DFT results

formula, space group, case, method, ε_inf specified in the AMSET settings
Co1 Si1 Ta1, "F-43m, #216", "temperature: 300, bands: hse06, carriers: holes, doping: 19", perturbation theory (r2SCAN), 18.0
Co4 Ge3 Sn3 Te6, "R-3, #148", "temperature: 300, bands: hse06, carriers: electrons, doping: 19", perturbation theory (r2SCAN), 22.4
Al4SnSb2Te, I-42m, -, perturbation theory (r2SCAN), 10.8
Al1 Se1, "P63/mmc, #194", "temperature: 600, bands: hse06, carriers: holes, doping: 19", perturbation theory (r2SCAN), 5.9
Cd3 S2 Te1, "Fdd2, #43", -, perturbation theory (r2SCAN), 6.3
Bi4 Cd1 Se7, "P-3m1, #164", -, perturbation theory (r2SCAN), 14.4